DFT results

## non-crystalline SiN1.333, interstitial silver atom, average over sites
HSE06 hybrid DFT results
remark: this method failed its lab check in oxides; a learned potential made the glass; often metastable; the carrier often lies away from the defect
transition level above valence band (+2/+1): -0.04 eV
transition level below conduction band (+2/+1): 4.25 eV

## KAgO (space group I4/mmm), nitrogen substitutional on oxygen
HSE06 hybrid DFT results
transition level above valence band (0/-1): 2.51 eV
transition level below conduction band (0/-1): 0.43 eV

## BiSb3Te6 (space group R-3m), F on Te's site, site 18h at 0.16 0.84 0.12
r²SCAN+rVV10 with HSE06 band edges results
remark: further charges may be stable
transition level above valence band (+1/-1): 0.29 eV
transition level below conduction band (+1/-1): 0.23 eV

## double perovskite La2MgTiO6, vacant oxygen site, Wyckoff position 4e at (0.33, 0.22, 0.04)
HSE06 hybrid DFT results
remark: further charges may be stable
transition level above valence band (+2/+1): 3.38 eV
transition level below conduction band (+2/+1): 1.56 eV
transition level above valence band (+1/0): 4.02 eV
transition level below conduction band (+1/0): 0.92 eV

## ZnBe2S3 (space group Fdd2), interstitial hydrogen atom
r²SCAN with HSE06 band edges results
transition level above valence band (+1/-1): 2.28 eV
transition level below conduction band (+1/-1): 1.82 eV

## K2AgAs3Se6 (space group P2_1/c), interstitial hydrogen atom
r²SCAN+rVV10 with HSE06 band edges results
transition level above valence band (+1/-1): 0.90 eV
transition level below conduction band (+1/-1): 1.24 eV

## Ag2Ga2Se3S (space group C2), Se vacancy, site 4c at 0.24 0.24 0.27
DD-RSH-CAM results
transition level above valence band (+2/0): 0.98 eV
transition level below conduction band (+2/0): 1.12 eV
transition level above valence band (0/-1): 1.67 eV
transition level below conduction band (0/-1): 0.44 eV
transition level above valence band (-1/-2): 2.01 eV
transition level below conduction band (-1/-2): 0.09 eV

## sinoite (Si2N2O), oxygen–silicon divacancy (Va_O–Va_Si)
PBE0 results
remark: v_O–v_Si(-3) may not be converged
transition level above valence band (-2/-3): 4.59 eV

## Sc2O2S (space group P6_3/mmc), nitrogen substitutional on sulfur
r²SCAN with HSE06 band edges results
transition level above valence band (0/-1): 1.15 eV
transition level below conduction band (0/-1): 2.04 eV

## HgTe (space group P3221), interstitial Hg
HSE06 hybrid DFT results
remark: further charges may be stable
transition level above valence band (+2/+1): 0.94 eV
transition level below conduction band (+2/+1): 0.02 eV
transition level above valence band (+1/0): 0.95 eV
transition level below conduction band (+1/0): 0.00 eV

## ZrO2 (space group P4_2/nmc), calcium substitutional on zirconium
r²SCAN with HSE06 band edges results
remark: further charges may be stable
transition level above valence band (0/-2): 1.29 eV
transition level below conduction band (0/-2): 4.42 eV

## WMoSe4 (space group Cmm2), interstitial hydrogen atom
r²SCAN+rVV10 with HSE06 band edges results
remark: further charges may be stable
transition level above valence band (+1/0): 1.02 eV
transition level below conduction band (+1/0): 0.48 eV

## Bi4Se3S3 (space group Pmc2_1), sulfur-on-bismuth antisite, 2b site (0.5, 0.21, 0.65)
HSE06 hybrid DFT results
transition level above valence band (+1/-1): 0.99 eV
transition level below conduction band (+1/-1): 0.70 eV

## alpha-Al2O3, carbon-oxygen pair (C_Al–O_i)
HSE06 hybrid DFT results
remark: some electrons of C_Al–O_i(-5) may be the host's own; C_Al–O_i(-5) may not be converged
transition level above valence band (-3/-5): 7.39 eV
transition level below conduction band (-3/-5): 0.71 eV

## C (space group Fd-3m), Si on C's site next to Si on C's site
r2SCAN meta-GGA results
transition level above valence band (+1/0): 0.01 eV
transition level above valence band (0/-2): 4.53 eV

## CaTi2O5 (space group Pbam), titanium self-interstitial
HSE06 hybrid DFT results
transition level above valence band (+4/+3): 2.68 eV
transition level below conduction band (+4/+3): 1.61 eV
transition level above valence band (+3/+2): 3.39 eV
transition level below conduction band (+3/+2): 0.90 eV

## BaCaTe4 (space group P4/nbm), arsenic substitutional on tellurium
HSE06 hybrid DFT results
transition level above valence band (0/-1): 0.03 eV
transition level below conduction band (0/-1): 0.82 eV

## CdGaSbS (space group R3m), interstitial hydrogen atom
r²SCAN+rVV10 with HSE06 band edges results
transition level above valence band (+1/-1): 0.57 eV
transition level below conduction band (+1/-1): 0.34 eV

## V2O5 (space group Pnma), fluorine substitutional on oxygen, Wyckoff site 4c, atomic coordinates 0.29, 0.25, 0.88
r²SCAN+rVV10 with HSE06 band edges results
transition level above valence band (+1/0): 2.58 eV
transition level below conduction band (+1/0): 0.98 eV

## Mg2Cd2Te3Se (space group C2), fluorine substitutional on tellurium, 2a site at (0, 0.26, 0)
r²SCAN+rVV10 with HSE06 band edges results
transition level above valence band (+1/-1): 1.56 eV
transition level below conduction band (+1/-1): 0.76 eV

## olivine-type Mg2SiS4, silicon-on-sulfur antisite, on the 8d position, fractional coordinates 0.17, 0.52, 0.25
HSE06 hybrid DFT results
remark: further charges may be stable
transition level above valence band (+4/+2): 0.61 eV
transition level below conduction band (+4/+2): 3.42 eV
transition level above valence band (+2/+1): 1.55 eV
transition level below conduction band (+2/+1): 2.47 eV
transition level above valence band (+1/0): 1.96 eV
transition level below conduction band (+1/0): 2.07 eV

## Sr2YAlTe5 (space group Cmc2_1), vacant tellurium site, 4a site at (0, 0.5, 0.42)
DD-RSH-CAM results
remark: further charges may be stable
transition level above valence band (+2/0): 0.96 eV
transition level below conduction band (+2/0): 1.04 eV

## InAlSb2 (space group P-4m2), carbon substitutional on antimony
HSE06 hybrid DFT results
transition level above valence band (0/-1): 0.03 eV
transition level below conduction band (0/-1): 1.23 eV

## Ba7Zr(BO3)6 (space group R-3), K on Ba's site, site 18f at 0.04 0.47 0.31
HSE06 hybrid DFT results
remark: further charges may be stable
transition level above valence band (0/-1): 0.70 eV
transition level below conduction band (0/-1): 5.04 eV